Calculated properties

NiCsS$_{2}$ [#166] by DFT-r2SCAN -> DOS within ~0.4 eV of E$_{F}$ 0.478 states/eV per atom, spin polarization around the Fermi energy 95.41 %, largest on-site spin moment 0.907 Bohr magnetons
AlRu$_{4}$Hf$_{3}$ [#166], neutral aluminum-on-hafnium antisite (14-fold site), 32 atoms per supercell by r²SCAN+SOC -> DOS within ~0.4 eV of E$_{F}$ 0.451 states/eV per atom